Ta5Mo [P4/mmm]
functional: PBEsol+DMFT
electronic specific heat coefficient: 17.040 mJ/(mol K²)

CuPdPSeS [#36]
functional: PBEsol+DMFT
electronic specific heat coefficient: 2.980 mJ/(mol K²)

TaMo2WO8 [#10], +1.12% shear strain between [100] and [001]
functional: PBEsol+DMFT
electronic specific heat coefficient: 21.82 mJ/(mol K²)

Fe3RhTa4 [#123], +2.25% shear strain between [100] and [001]
functional: PBEsol+DMFT
electronic specific heat coefficient: 66.952 mJ/(mol K²)